Calculated properties

Within r2SCAN+D3(BJ), C8H6Te2 (P21/c) is found to have a unit cell volume of 429.5 Å³, a number of formula units Z of 2 and a volume per atom of 13.42 Å³. Within MACE-MPA-0 (machine-learned potential), MgHgZnTe₃ (No. 44) is found to have a volume of the unit cell (Z = 2) of 406.1 Å³ and a volume per atom of 33.84 Å³.